Calculated properties

Q: What does r2SCAN meta-GGA give for W2Rh3Pt3 (Pm, monoclinic)?
A: The energy above the hull (EAH) is 37 meV/atom, the cohesive energy is 6.42 eV atom⁻¹, the DOS at E_F is 0.98 per eV per atom, the bare electronic specific heat coefficient γ is 18.48 mJ/(mol K²), the density is 17.88 g/cm³ and the formation enthalpy with spin-orbit coupling is -0.250 eV atom⁻¹.

Task: estimate the r²SCAN+U result for NiGeF6 (P-31c, trigonal).
Answer: Cv (T = 50 K) 20.8 J/(mol K), Cv (T = 100 K) 64.8 J/(mol K), Cv (T = 200 K) 128.0 J/(mol K), Cv (T = 298 K) 158.4 J/(mol K), Cv (T = 600 K) 187.2 J/(mol K) and Cv (T = 1000 K) 195.2 J/(mol K)

Q: What does r2SCAN meta-GGA give for Ba3MgGeN4 (Pnna, orthorhombic)?
A: The S_vib at 50 K is 30.6 J/(mol K), the S_vib at 100 K is 83.7 J/(mol K), the S_vib at 200 K is 174.6 J/(mol K), the S_vib at 298 K is 243.9 J/(mol K), the S_vib at 600 K is 385.2 J/(mol K) and the S_vib at 1000 K is 496.8 J/(mol K).

Q: What does PET-OMat, harmonic, at constant volume, on a structure that the potential relaxed and DFT didn't give for La2V2Ge3 (Pm, monoclinic)?
A: The MLIP harmonic C_V(298 K) is 166.6 J/(mol K).